DFT results

Zn3Fe2(SeO3)6 (P21/c); r2SCAN+U; ⟨μ_spin(Fe)⟩ including induced moments: 5 μ_B
Ca2TaWO6 (P21/m); DFT-r2SCAN; ⟨μ_spin(W)⟩ including induced moments: 2.62 μ_B
MnFeF4 (Pnc2); r2SCAN+U; ⟨μ_spin(Mn)⟩ including induced moments: 5 μ_B; ⟨μ_spin(Fe)⟩ including induced moments: 4 μ_B
CoSi (Pnma); DFT-r2SCAN (remark: With all its spins parallel, the crystal lies 31 meV per spin above this order in r2SCAN, which is far less than in the model. So its spins don't follow the model, and none of these values can be relied on); ⟨μ_spin(Co)⟩ including induced moments: 0.50 μ_B
Ba2ThRuO6 (C2/m); DFT-r2SCAN; ⟨μ_spin(Ru)⟩ including induced moments: 1.93 μ_B
ReCl6 (R-3); DFT-r2SCAN; ⟨μ_spin(Re)⟩ including induced moments: 0.99 μ_B
ZnCrAsO6 (P42nm); r2SCAN+U; ⟨μ_spin(Cr)⟩ including induced moments: 1 μ_B
FrMnP (P4/nmm); DFT-r2SCAN; ⟨μ_spin(Mn)⟩ including induced moments: 4.52 μ_B
MgFe2Al9 (P6/mmm); DFT-r2SCAN; ⟨μ_spin(Fe)⟩ including induced moments: 0.78 μ_B
CaIrAsO6 (P-31c); DFT-r2SCAN; ⟨μ_spin(Ir)⟩ including induced moments: 2 μ_B
RbAg2IrCl8 (P-1); DFT-r2SCAN; ⟨μ_spin(Ir)⟩ including induced moments: 1.92 μ_B
CsBa2Cr2H11 (I4/mmm); DFT-r2SCAN; ⟨μ_spin(Cr)⟩ including induced moments: 3 μ_B
chalcomenite (CuSeO3·2H2O); r2SCAN+U; ⟨μ_spin(Cu)⟩ including induced moments: 1 μ_B
CrSi4O10 (P-1); r2SCAN+U; ⟨μ_spin(Cr)⟩ including induced moments: 2 μ_B
CuNiGaF6 (P-31c); r2SCAN+U; ⟨μ_spin(Ni)⟩ including induced moments: 2 μ_B
Pr2CuO4 (Cmce); DFT-r2SCAN; ⟨μ_spin(Cu)⟩ including induced moments: 0.65 μ_B
PbBiOsO6 (P-31c); DFT-r2SCAN; ⟨μ_spin(Os)⟩ including induced moments: 0.99 μ_B
MnInWO6 (P42nm); r2SCAN+U; ⟨μ_spin(Mn)⟩ including induced moments: 4 μ_B
NbCrMn4 (F-43m); DFT-r2SCAN; ⟨μ_spin(Cr)⟩ including induced moments: 3.23 μ_B; ⟨μ_spin(Mn)⟩ including induced moments: 2.5 μ_B
Ti3VAl2 (Cmmm); DFT-r2SCAN; ⟨μ_spin(V)⟩ including induced moments: 0.80 μ_B
MnSnF4 (I41md); r2SCAN+U; ⟨μ_spin(Mn)⟩ including induced moments: 5 μ_B
YCoH4 (Cmcm); DFT-r2SCAN; ⟨μ_spin(Co)⟩ including induced moments: 1.52 μ_B
C18H14MnN8O4 (P-1); r2SCAN+rVV10; ⟨μ_spin(Mn)⟩ including induced moments: 5 μ_B
K2RuO3(OH)2 (P212121); DFT-r2SCAN; ⟨μ_spin(Ru)⟩ including induced moments: 2 μ_B